{"formula": "AlP (aluminum phosphide)", "sg": "#136", "xc": "r2SCAN", "unit cell volume [Å³]": 172.0, "number of atoms in the cell": 8}
{"formula": "Mg6PtAg intermetallic", "sg": "#139", "xc": "HISS+SOC", "unit cell volume [Å³]": 310.4, "number of formula units Z": 2}
{"formula": "W3MoO12 (tungsten molybdenum oxide)", "sg": "#99", "xc": "LDA", "unit cell volume [Å³]": 218.1, "number of formula units Z": 1, "volume per atom [Å³]": 13.63}
{"formula": "InOF", "sg": "#70", "xc": "r2SCAN", "unit cell volume [Å³]": 605.8, "number of atoms in the cell": 48}
{"formula": "KBiS2", "sg": "R-3m", "xc": "PBEsol", "unit cell volume (hexagonal axes, 12 atoms) [Å³]": 319.0}
{"formula": "TiZrVSi6 (titanium zirconium vanadium silicide)", "sg": "#3", "xc": "PET-OMat-S (machine-learned potential)", "unit cell volume (Z = 1) [Å³]": 131.0}
{"formula": "Si3O4N2H2", "sg": "#121", "xc": "r2SCAN", "unit cell volume [Å³]": 655.6, "number of atoms in the cell": 44, "volume per atom [Å³]": 14.90}
{"formula": "B2 YZn", "sg": "#221", "xc": "LDA", "unit cell volume (Z = 1) [Å³]": 41.73}
{"formula": "Sr2CdGeN", "sg": "#11", "xc": "PET-OMat-S (machine-learned potential)", "unit cell volume (10 atoms) [Å³]": 257.0}
{"formula": "VO2", "sg": "Pbca", "xc": "r2SCAN", "unit cell volume [Å³]": 247.0, "number of formula units Z": 8}
{"formula": "TaNb2Mn3", "sg": "P4/mmm", "xc": "r2SCAN", "unit cell volume (6 atoms) [Å³]": 85.05}
{"formula": "Fe2TiGa", "sg": "Fm-3m", "xc": "r2SCAN", "unit cell volume (16 atoms) [Å³]": 211.8}
{"formula": "LaPdAs (lanthanum palladium arsenide)", "sg": "#194", "xc": "r2SCAN", "unit cell volume [Å³]": 134.6, "number of formula units Z": 2}
{"formula": "Pt4SSe5Te2", "sg": "#156", "xc": "PBE+D3(BJ)", "unit cell volume [Å³]": 244.1, "number of formula units Z": 1, "volume per atom [Å³]": 20.34}
{"formula": "ScBiS (scandium bismuth sulfide)", "sg": "#129", "xc": "vdW-DF3-opt2", "unit cell volume [Å³]": 140.6, "number of atoms in the cell": 6}
{"formula": "CoNiAgAl intermetallic", "sg": "#25", "xc": "PBEsol", "unit cell volume (4 atoms) [Å³]": 50.85, "volume per atom [Å³]": 12.71}